First-principles data

- ZnNi6Cr (P4/mmm): r2SCAN μ_Cr 2.33 Bohr magnetons
- tetragonal Sn(101)/hexagonal ScAl3C3(0001) interface: r²SCAN+rVV10 with HSE06 band edges (remark: this method failed a lab check: a barrier's change between two metals on one substrate) barrier height Φ_Bn 0.33 eV, barrier height Φ_Bp 0.40 eV
- Ba2Li2SbAs (P-6m2), Fe_Li, crystallographic site 1d, x/a = 1/3, y/b = 2/3, z/c = 0.5: r²SCAN+rVV10 with HSE06 band edges emission bandwidth at 300 K for electron capture by a center of charge +1 0.29 eV
- Sn2CoBa3O9 (P-3m1): r²SCAN+U bulk elastic modulus 154 GPa
- CuInTe2 (I-42d), interstitial In, in the growth that favours it most: r²SCAN+rVV10 with HSE06 band edges formation energy at the VBM for charge state +2 1.69 eV, formation energy at the VBM for charge state +1 2.21 eV, formation energy at the VBM for charge state -1 3.95 eV
- ordered Hg0.5Cd0.5S (P-4m2), hole transport: r²SCAN+SOC (remark: The undoped crystal's own electrons and holes change the coefficient by 10 μV/K or more up to 10¹⁸ per cm³ at 600 K and up to 10¹⁹ at 900 K, and the second set's often at heavier doping and lower temperature too. Those values, of which some even have their sign reversed, hang on the gap, and on giving electrons and holes the same relaxation time. r2SCAN usually makes a gap too narrow. HSE06 gives these bands a gap of 1.22 eV) maximum S²σ/τ at 300 K 15 ×10¹⁰ W/(m K² s), maximum S²σ/τ at 600 K 42 ×10¹⁰ W/(m K² s), maximum S²σ/τ at 900 K 74 ×10¹⁰ W/(m K² s)
- C14H19BF2O3 (P-1): r²SCAN+rVV10 m_h* (8° from a) 5.5 mₑ, effective mass of holes at an angle of 5° to [01−1] 13 mₑ, effective mass of holes at an angle of 25° to [011] 42 mₑ
- W2TaHf5C8 (P2/m): PBEsol formation energy -0.73 eV/atom
- ZrC2N4 (Pbca): r²SCAN+rVV10 magnetization M 0.00 μB per atom
- (100) AlAg2BO4 surface (I-4), t_film = 12.0 Å: LDA calculated lowest direct bandgap 1.120 eV
- Cu2CdSiS4 (Pmn21), at 300 K: r2SCAN phonon thermal conductivity 3.8 W/m-K, κ_L (isotopically pure) 3.9 W/m-K, κ_ph with boundary scattering for 100 nm grains 1.7 W/m-K, thermal diffusivity α (lattice only) 2.0 mm²/s, constant-volume heat capacity 1.92 MJ/(m³ K), heat-capacity-weighted anharmonic linewidth-to-frequency ratio in percent 3.0
- Al3Mn4V (P4/mmm): r2SCAN volume-normalised absorption cross-section of a small spherical particle in water over 400–700 nm 14 μm²/μm³, volume-normalised absorption cross-section of a small spherical particle in water over 700–1350 nm 6.2 μm²/μm³
- (10-11) Ni2CoFe2 surface (R-3m), t_film = 8.5 Å: PBEsol spin polarization around the Fermi energy -62.26 %, maximum atom-resolved spin moment 2.843 Bohr magnetons
- Cu2PbKBr6 (P1): r²SCAN+rVV10 saturation magnetization 0.044 T, degree of spin polarisation at the Fermi energy -91 %
- AlNi2AgO4 (I-42m), ε_biax = -1.2% in the (110) plane: r2SCAN lowest optical phonon frequency at Γ (imaginary shown as negative) 66.60 cm^-1
- amorphous Co0.64Ta0.1B0.26: r2SCAN (remark: a learned potential made the glass) density d 9.69 g/cm^3